Compound & Space group & System & Functional & Remark & Substitutional energy [eV] \\
\hline
indium gallium sulfide (InGaS$_{3}$) & P6$_{1}$ & Se replacing S (Se$_{\mathrm{S}}$) (site 2 of 3), 1 out of 18 & DFT-r2SCAN & - & 0.21 \\
strontium antimonide (SrSb$_{2}$) & P2$_{1}$/m & La replacing Sr (La$_{\mathrm{Sr}}$), 1 out of 8 & DFT-HSE06 & doubtful: it includes the strain energy of another functional's geometry & -0.33 \\
half-Heusler AlLiSi & - & Ge replacing Si (Ge$_{\mathrm{Si}}$), 1 out of 16 & DFT-PBEsol & - & -0.27 \\
Al$_{4}$PAs$_{3}$ & P3m1 & S replacing As (S$_{\mathrm{As}}$) (site 2 of 3), 1 out of 12 & r²SCAN+D4 & - & 0.40 \\
Heusler FeCo$_{2}$Si & - & Zn replacing Si (Zn$_{\mathrm{Si}}$), 1 out of 8 & AM05 & doubtful: it includes the strain energy of another functional's geometry & 0.94 \\
intermetallic Co$_{7}$Al & Fm-3m & Rh replacing Co (Rh$_{\mathrm{Co}}$) (next to 12 Co), 1 out of 28 & DFT-r2SCAN & - & 0.01 \\
intermetallic Ir$_{2}$Ni$_{3}$Cu$_{3}$Al$_{8}$ & P4mm & Li replacing Cu (Li$_{\mathrm{Cu}}$) (next to 8 Al, 1 Cu and 5 Ir), 1 out of 6 & r²SCAN+SOC & doubtful: it includes the strain energy of another functional's geometry & -0.41 \\
tungsten molybdenum selenide (W$_{3}$MoSe$_{8}$) & P-6m2 & Te replacing Se (Te$_{\mathrm{Se}}$) (site 4 of 4), 1 out of 24 & rMS-RPBEl & doubtful: it includes the strain energy of another functional's geometry & 0.65 \\
mercury zinc telluride (HgZnTe$_{2}$) & Pmn2$_{1}$ & Bi replacing Te (Bi$_{\mathrm{Te}}$) (next to 3 Hg and 1 Zn), 1 out of 16 & rev-vdW-DF2 & doubtful: it includes the strain energy of another functional's geometry & 1.23 \\
Zn$_{3}$MgSTe$_{3}$ & Amm2 & Br replacing S (Br$_{\mathrm{S}}$), 1 out of 4 & DFT (LDA) & doubtful: it includes the strain energy of another functional's geometry & 0.72 \\
Al$_{2}$SSe$_{2}$ & I4$_{1}$md & Sb replacing S (Sb$_{\mathrm{S}}$), 1 out of 6 & DFT-r2SCAN & - & 2.62 \\
intermetallic Mg$_{3}$Y$_{2}$Cu & R-3m & Sc replacing Y (Sc$_{\mathrm{Y}}$), 1 out of 8 & DFT-PBEsol & - & 0.24 \\
intermetallic ZrAgZn$_{2}$ & P4/mmm & Al replacing Zn (Al$_{\mathrm{Zn}}$), 1 out of 16 & PET-OMAD-S (machine-learned potential) & - & -0.26 \\
cubic sodium tetraselenophosphate & I-43m & Te replacing Se (Te$_{\mathrm{Se}}$), 1 out of 16 & DFT-HSE06 & - & 0.58 \\
scandium telluride (ScTe$_{2}$) & C2/m & W replacing Sc (W$_{\mathrm{Sc}}$), 1 out of 10 & DFT-r2SCAN & - & 4.63 \\
α-bismuth(III) telluride & - & Se replacing Te (Se$_{\mathrm{Te}}$) (6-fold site), 1 out of 21 & HSE06+D3(BJ) & - & -0.27 \\
Mo$_{3}$S$_{5}$Se & P3m1 & Ta replacing Mo (Ta$_{\mathrm{Mo}}$) (site 2 of 3), 1 out of 12 & DFT-r2SCAN & doubtful: it includes the strain energy of another functional's geometry & -0.68 \\
V$_{3}$S$_{4}$ (trivanadium tetrasulfide) & P6$_{3}$/m & Sn replacing vanadium (Sn$_{\mathrm{V}}$), 1 out of 12 & PET-MAD-S 1.6 (machine-learned potential) & - & 4.01 \\
CsCl-type PdMn & - & Ni replacing Pd (Ni$_{\mathrm{Pd}}$), 1 out of 16 & DFT (LDA) & doubtful: it includes the strain energy of another functional's geometry & 0.45 \\
hafnium tin platinum sulfide (HfSn$_{2}$PtS$_{8}$) & P3m1 & Se replacing S (Se$_{\mathrm{S}}$) (site 6 of 8), 1 out of 24 & DFT-PBEsol & doubtful: it includes the strain energy of another functional's geometry & 0.22 \\
intermetallic Zr$_{2}$PdAl$_{3}$ & R-3m & vanadium replacing Zr, 1 out of 8 & DFT-HSE06 & - & 0.08 \\
Y4RuIr & C2/c & Pd substituting for Ir, 1 in 4 & r²SCAN+SOC & - & 0.36 \\
intermetallic CoGaSn & F-43m & Si replacing Ga (Si$_{\mathrm{Ga}}$), 1 out of 8 & DFT-r2SCAN & - & 0.00 \\
Zr5Te4 & I4/m & Hf substituting for Zr (7-fold site), 1 in 15 & BEEF-vdW & doubtful: it includes the strain energy of another functional's geometry & 0.43 \\
Ta5Si3 & Fmmm & Mn substituting for Si (10-fold site), 1 in 12 & MACE-MPA-0 (machine-learned potential) & - & 1.68 \\
intermetallic Mg$_{2}$Rh$_{3}$In & P4/mmm & Sn replacing In (Sn$_{\mathrm{In}}$), 1 out of 4 & r²SCAN+SOC & - & -0.35 \\
beta-Ti3Au & Pm-3n & Ta substituting for Ti, 1 in 24 & SevenNet-l3i5 (machine-learned potential) & - & 0.49 \\
6R-tantalum diselenide & - & I replacing Se (I$_{\mathrm{Se}}$) (site 3 of 4), 1 out of 16 & PET-MAD-S 1.6 (machine-learned potential) & doubtful: it includes the strain energy of another functional's geometry & 0.37 \\
β-bismuth tantalate & - & Hf replacing Bi (Hf$_{\mathrm{Bi}}$) (site 2 of 2), 1 out of 4 & r²SCAN+D3(BJ)-ATM & - & -4.33 \\
Ti2Ag & I4/mmm & Sn substituting for Ti, 1 in 18 & optB86b-vdW & doubtful: it includes the strain energy of another functional's geometry & -0.39 \\
Pd2P & Fm-3m & Cu substituting for Pd, 1 in 16 & DFT-PBEsol & - & 0.57 \\
barium lanthanum nickel arsenide (BaLaNi$_{2}$As$_{2}$) & P-3m1 & Sn replacing As (Sn$_{\mathrm{As}}$), 1 out of 8 & r²SCAN+rVV10 & - & 1.79 \\